{"formula": "PtZn2O4", "sg": "Imma", "xc": "r2SCAN+rVV10", "theoretical band gap Eg [eV]": 0.95}
{"formula": "AlAg2NaF6", "sg": "R-3", "case": "Sr_Na defect, 1 in 4", "xc": "r2SCAN+SOC", "theoretical width of the largest electronic gap close to EF [eV]": 2.522, "theoretical energy gap between occupied and unoccupied states [eV]": 0.000}
{"formula": "V6FeRu", "sg": "Pm-3", "xc": "r2SCAN + SOC", "Fe orbital moment for magnetization along the a axis [μB]": 0.031}
{"formula": "Pd3Nb2Se8", "sg": "Pbam", "case": "at 600 K", "xc": "r²SCAN", "median free path of the heat carriers [nm]": 38, "median phonon group velocity (heat-carrying modes) [km s⁻¹]": 1.9, "τ_median of heat-conducting phonons [ps]": 17}
{"formula": "GaPd2Sc", "sg": "Fm-3m", "case": "isolated Si impurity", "xc": "r²SCAN", "remark": "it replaces Ga; with a chemical potential of -0.79 eV for the replaced atom", "solution energy relative to the elemental solute [eV]": -0.53}
{"formula": "Pm-3m YB6(110) on I4/mmm CaO2(001)", "xc": "r2SCAN+rVV10", "remark": "this method failed a lab check: work of separation", "work of separation (WoS) [J m-2]": 4.78}
{"formula": "HfV2", "sg": "I4/mmm", "xc": "r²SCAN", "occupation n_5d per Hf atom": 3.2, "occupied Hf 5d band center relative to the Fermi level [eV]": -1.85, "occupation n_3d per V atom": 3.9, "occupied V 3d band center relative to the Fermi level [eV]": -1.62}
{"formula": "Al6PdCa", "sg": "P4/mmm", "xc": "HSE06", "remark": "without LO-TO splitting", "highest optical phonon frequency at Γ [1/cm]": 408}
{"formula": "ordered BaRhSn0.5Si0.5", "sg": "P4mm", "xc": "r2SCAN+rVV10", "real permittivity ε′ at 633 nm": -0.13, "dielectric loss factor ε″ at 633 nm wavelength": 11}
{"formula": "Ag4TeO5", "sg": "C2/c", "xc": "r²SCAN", "mean atoms-in-molecules (AIM) charge on Ag [e]": 0.64, "mean atoms-in-molecules (AIM) charge on Te [e]": 3.29, "mean atoms-in-molecules (AIM) charge on O [e]": -1.17}
{"formula": "NiZnSr3O6", "sg": "R-3c", "case": "at 300 K", "xc": "r2SCAN+U", "frequency at 50% cumulative lattice thermal conductivity for 100 nm grains [1/cm]": 80, "frequency at 90% cumulative lattice thermal conductivity for 100 nm grains [1/cm]": 253}
{"formula": "(0001) MoCaF6 surface", "sg": "R-3", "case": "half a plane of Ca termination above 3 F", "xc": "r2SCAN+U", "local magnetic moment of the topmost Mo atoms [μB]": 0.99}
{"formula": "Al3Se", "sg": "R-3m", "xc": "r2SCAN+rVV10", "modulus of elasticity in shear [GPa]": 35, "E-modulus [GPa]": 89}
{"formula": "ZrGeF6", "sg": "Cmme", "xc": "r2SCAN+rVV10", "valence-band density-of-states effective mass [m₀]": 3.3, "effective density of states in the valence band at room temperature [per cm³]": 1.5e+20, "energy separation between the two highest valence bands [eV]": 0.28}
{"formula": "Ti5MoPt2", "sg": "I4/mmm", "xc": "r²SCAN", "bare plasma frequency ωpl [eV]": 3.41, "rms electron group velocity at EF [×10⁵ m/s]": 3.47, "bulk resistivity × electron mean free path [×10⁻¹⁶ Ω m²]": 16.4, "lowest plasma frequency ωp [eV]": 2.62, "largest intraband plasma frequency [eV]": 3.75, "resistivity scaling figure of merit ρλ for the best axis [×10⁻¹⁶ Ω m²]": 14.4}
{"formula": "Zr2Ge", "sg": "P-62m", "case": "v_Ge× defect, site 1a at 0 0 0, Ge-rich", "xc": "r²SCAN", "energy of formation with atoms fixed at their unrelaxed positions [eV]": 4.53, "variation of the total magnetic moment [μB]": 0.0}
{"formula": "Nb2CoBa3O9", "sg": "P-3m1", "xc": "r2SCAN+U", "enthalpy of formation [eV atom⁻¹]": -3.06}
{"formula": "AmAg3Se3", "sg": "R-3", "xc": "r²SCAN", "average Bader volume of Ag [Å³]": 20.7, "average Bader volume of Am [Å³]": 21.2, "average Bader volume of Se [Å³]": 28.7}
{"formula": "AlGa2Sb3", "sg": "I-4m2", "xc": "HSE06 + SOC", "thermopower S (undoped, a direction, 600 K) [uV/K]": -420, "thermopower S (undoped, a direction, 900 K) [uV/K]": -299, "intrinsic Seebeck coefficient along the c axis at 600 K [uV/K]": -274, "intrinsic Seebeck coefficient along the c axis at 900 K [uV/K]": -182}
{"formula": "NaFeCl4", "sg": "P212121", "xc": "r2SCAN+U+rVV10", "max. atomic-sphere spin moment ms [μB]": 3.91, "average spin splitting in the highest 1 eV of occupied states [eV]": 0.009, "mean spin-splitting energy over the first 1 eV of the unoccupied bands [eV]": 0.00, "min E(other magnetic orders) − min E(altermagnetic orders) [meV per magnetic atom]": 1.0}
{"formula": "In2Ir", "sg": "Fm-3m", "xc": "HSE06", "mean density of states in a window of roughly ±0.2 eV centred on EF [states/eV per atom]": 0.420, "⟨vF⟩ [10⁵ m/s]": 9.902}
{"formula": "ordered Hg0.25Cd0.75Se0.25Te0.75", "sg": "P3m1", "xc": "PET-OMat-S (machine-learned potential)", "bulk modulus B0 [GPa]": 36}
{"formula": "ZrYAsS5", "sg": "P212121", "xc": "r2SCAN+rVV10", "ρ_calc [g cm⁻³]": 4.20, "E_compound − E_competing phases [meV per atom]": 38, "atomization energy per atom [eV atom⁻¹]": 5.07}
{"formula": "Rb2NaVOF5", "sg": "I4mm", "xc": "r2SCAN+U shifted to the HSE06 gap", "refractive index perpendicular to the c axis at 589 nm": 1.50, "index of refraction along c at a wavelength of 589 nm": 1.67}